DFT results

InSb2Te4 (R-3m, no. 166) | r2SCAN+D3(BJ) | unit cell volume (hexagonal axes, 21 atoms): 660.0 Å³